formula; symmetry; functional; result
CaHfCl₆; P3̄1c; r²SCAN+rVV10; "gap slope with pressure -165 meV/GPa; calculated gap slope with log volume 2.21 eV; calculated least direct gap slope with log volume 1.52 eV; hydrostatic bulk modulus 13.4 GPa"
Bi₂TeSe₂; R3m; r²SCAN+rVV10; "gap slope with pressure -149 meV/GPa; calculated gap slope with log volume 4.46 eV; calculated least direct gap slope with log volume 4.46 eV; hydrostatic bulk modulus 29.9 GPa"
BaGeIrO₆; P312; DFT (r2SCAN); "gap slope with pressure -6.3 meV/GPa; calculated gap slope with log volume 0.63 eV; calculated least direct gap slope with log volume 0.42 eV; log moment slope with log volume 0.06; hydrostatic bulk modulus 101 GPa"
BaAg₂SiSeS₃; P1; DFT (r2SCAN); "gap slope with pressure -36.8 meV/GPa; calculated gap slope with log volume 1.43 eV; hydrostatic bulk modulus 38.8 GPa"
C₁₀H₈F₃LiN₄O; P1̄; r²SCAN+rVV10; "gap slope with pressure -104 meV/GPa; calculated gap slope with log volume 1.39 eV; calculated least direct gap slope with log volume 1.18 eV; hydrostatic bulk modulus 13.4 GPa"
C₁₆H₁₂N₂O₄PbS; P1̄; r²SCAN+rVV10; "gap slope with pressure -78.7 meV/GPa; calculated gap slope with log volume 1.39 eV; calculated least direct gap slope with log volume 1.01 eV; hydrostatic bulk modulus 17.6 GPa"
C₁₂H₁₆N₄NiO₄S; C2/c; r²SCAN+rVV10; "gap slope with pressure -63.2 meV/GPa; calculated gap slope with log volume 1.04 eV; calculated least direct gap slope with log volume 0.17 eV; log moment slope with log volume 0.00; hydrostatic bulk modulus 16.5 GPa"
Mn₃Si₂Te₆; P3̄1c; r²SCAN+rVV10; "gap slope with pressure -77.7 meV/GPa; calculated gap slope with log volume 2.97 eV; calculated least direct gap slope with log volume 3.04 eV; log moment slope with log volume 0.18; hydrostatic bulk modulus 38.2 GPa"